Calculated properties

According to r2SCAN, BiMnIn₂S₆ (P1̄) (remark: may be too low, without LO-TO splitting) has a highest phonon frequency of 350 cm-1.
At the r²SCAN+rVV10 level, the (112̄1) facet of ZrNi₂Be₃ (P6/mmm) shows a surface energy of 2.70 J/m².
At the r2SCAN level, Zr₃ZnC (Cmcm) shows a states at the Fermi level per eV per atom of its element (Zr 4d) of 0.86, a states at the Fermi level per eV per atom of its element (Zn 3d) of 0.023 and a states at the Fermi level per eV per atom of its element (C 2p) of 0.070.
At the r²SCAN with HSE06 band edges level, N on O's site in LuY3O6 (C2) (site 4c at 0.14 0.38 0.26, in the growth that favours it most) (remark: further charges may be stable) shows a formation energy with Fermi level in mid gap of 1.79 eV.
According to r²SCAN+rVV10, La₃AlS₆ (Cmc2₁) has a rms displacement at 298 K (S, a) of 0.099 Å, a rms displacement at 298 K (S, b) of 0.101 Å and a rms displacement at 298 K (S, c) of 0.096 Å.
At the r2SCAN level, MnAl₅ (P6̄2m) shows a largest atomic moment of 2.88 μB, a magnetisation of 0.00 T, a size of the spin polarisation at Fermi level of 0.00 % and a lead of parallel spins over the best other order of -194 meV per magnetic atom.
At the r2SCAN level, Mg2IrAg2 (I4/mmm) shows a nearest neighbours (Mg–Ir) of 2.67 Å and a nearest neighbours (Mg–Ag) of 2.84 Å.
At the r²SCAN+rVV10 level, KBaAg2Te4 (I4mm) shows a permittivity at 633 nm (ε1) of 1.6 and a permittivity at 633 nm (ε2) of 0.80.
At the PET-MAD-S 1.6 (machine-learned potential) level, Ni2CuSn (I4/mmm) (-1% biaxial strain in the (001) plane) shows a lowest optical phonon at the zone centre (negative if imaginary) of 137.9 cm⁻¹.
According to r²SCAN+rVV10, BaCa5Te6 (C2/m) (at 600 K) has a lattice thermal conductivity within one 100 nm grain (a) of 1.6 W/(m K), a lattice thermal conductivity within one 100 nm grain (b) of 1.3 W/(m K) and a lattice thermal conductivity within one 100 nm grain (c) of 1.6 W/(m K).
At the r2SCAN level, AgScHfS₄ (Imma) shows an electron Frohlich coupling of 0.986, an electron polaron binding of 35 meV, an electron polaron mass of 0.44 m_e, a hole Frohlich coupling of 1.19, a hole polaron binding of 43 meV and a hole polaron mass of 0.62 m_e.
At the PBEsol level, a Nb_Ti× center in TiNbCo₅Al (P4/mmm) (32-atom supercell) shows a density of states within about 0.4 eV of the Fermi level of 0.601 states/eV per atom, a spin polarisation near the Fermi level of -13.65 %, a net spin moment of the cell of 2.061 μB and a largest spin moment on one atom of 0.331 μB.
At the r²SCAN + SOC level, Na₂LiAuSe₂ (Ibam) shows a valence spin splitting of 0.00 meV, a valence spin splitting coefficient α of 0.00 eV Å, a conduction spin splitting of 0.00 meV and a conduction spin splitting coefficient α of 0.00 eV Å.
At the r²SCAN+U level, ZnNi₂WO₆ (R3) shows a log moment slope with log volume of 0.06 and a hydrostatic bulk modulus of 120 GPa.
At the r2SCAN level, Cr₂CoRh (I4/mmm) shows an absorption of a small sphere in water (400 to 700 nm) of 9.4 μm²/μm³ and an absorption of a small sphere in water (700 to 1350 nm) of 3.9 μm²/μm³.
According to r2SCAN, CaIr₂In₃ (Cmcm) has a states at the Fermi level per eV per atom of its element (Ca 3d) of 0.44, a states at the Fermi level per eV per atom of its element (Ir 5d) of 0.55, a states at the Fermi level per eV per atom of its element (In 5s) of 0.058 and a states at the Fermi level per eV per atom of its element (In 5p) of 0.40.